DFT results

perovskite magnesium metagermanate
functional: a fit to the RPA's screening (on r2SCAN's bands)
inverse range of the screening: 1.48 Å⁻¹